DFT results

LaPr6Pd [P-6m2] by r2SCAN (remark: 4f moments left out; the magnetic order is undecided) => largest site-resolved magnetic moment 0.39 Bohr magnetons, Js 0.00 T, unsigned degree of spin polarisation at EF 0.00 %, lowest energy among non-FM spin configurations, referenced to FM -1 meV per magnetic atom
cubic intermetallic MgRuPtAl [F4̄3m] by r2SCAN => absorption cross section per unit volume of a small sphere in water from 400 to 700 nm 21 μm²/μm³, absorption cross section per unit volume of a small sphere in water from 700 to 1350 nm 8.1 μm²/μm³
monoclinic Mg₃ZnV₈O₁₆ (magnesium zinc vanadium oxide) [C2], at T = 300 K by r2SCAN+U => lattice thermal conductivity (κl) along [100] 25 W m⁻¹ K⁻¹, b-axis lattice thermal conductivity 26 W m⁻¹ K⁻¹, c-axis phonon thermal conductivity kph 24 W m⁻¹ K⁻¹
orthorhombic C₁₁H₁₀Cl₂N₄OZn [Fdd2] by r2SCAN+rVV10 => bulk modulus B 16 GPa
rhombohedral CsTl₂AcI₆ (cesium thallium actinium iodide) [R3] by r2SCAN+rVV10 => Cs 5p orbital occupancy per atom 6.0, cesium 5p band centre (filled states only, valence band top at zero) -7.74 eV, Tl 6s orbital occupancy per atom 2.0, thallium 6s band centre (filled states only, valence band top at zero) -3.90 eV, Tl 6p orbital occupancy per atom 0.9, Ac 6d orbital occupancy per atom 1.7
trigonal CaAg₂Te₂ (calcium silver telluride) [P3̄m1], (101̄2) facet by r2SCAN => surface energy 0.3 J/m2
monoclinic CuSn₂GaO₄ (copper tin gallium oxide) [C2/m], under uniaxial strain of +2% in the [001] direction by r2SCAN (remark: without LO-TO splitting) => highest phonon wavenumber at q = 0 (without LO–TO splitting) 648 cm⁻¹
tetragonal intermetallic Pu₂Pd₂In [P4/mbm] by r2SCAN (remark: without LO-TO splitting) => highest phonon wavenumber at q = 0 (without LO–TO splitting) 157 cm⁻¹
trigonal NaTlNiF₆ (sodium thallium nickel fluoride) [P3̄1c] by r2SCAN+U => shortest Ni–F bond length 2.01 Å, shortest Tl–F bond length 2.18 Å, shortest Na–F bond length 2.32 Å
Ag3Se4Cl [R3m] by r2SCAN => formation energy per atom -0.2 eV per atom
cubic LuMn₆Se₈ (lutetium manganese selenide) [Fm3̄m], uniaxial [111] strain of +2%, laterally clamped by PBEsol+DMFT (remark: not the ground state) => maximum dynamically screened moment of a d shell in the paramagnetic state 4.292 Bohr magnetons, maximum equal-time d-shell moment 4.354 Bohr magnetons
trigonal PbHgNpCl₆ (lead mercury neptunium chloride) [P3̄1c] by r2SCAN+rVV10 => electric field gradient Vzz at Pb 3.53 ×10²¹ V/m², asymmetry parameter η of the Pb EFG tensor 0.00, electric field gradient Vzz at Cl -4.80 ×10²¹ V/m², asymmetry parameter η of the Cl EFG tensor 0.80, magnitude of the Cl quadrupole coupling constant 9.49 MHz, position of the highest-frequency peak in the chlorine NQR spectrum 5.23 MHz
InGa7N8 [Cm], In vacancy by r2SCAN with HSE06 band edges => PL FWHM (300 K, hole capture, initial charge -1) 0.34 eV
InAl2GaP2Bi2 [Amm2] by r2SCAN => ρ 5.499 g/cm3, average nearest-neighbor distance ⟨dNN⟩ 2.525 Å, cell length a 4.258 Å, lattice parameter b 8.416 Å, lattice parameter c 12.11 Å, average distance from Ga to its 4 nearest neighbors 2.602 Å
two-layer Ta₂AgS₄ slab by r2SCAN+rVV10 (remark: this method failed a lab check: work of separation) => interlayer separation energy 0.402 J/m2
orthorhombic RhPd₂SbTe₂ [Pnma] by PBEsol => average volume per atom 20 Å³/atom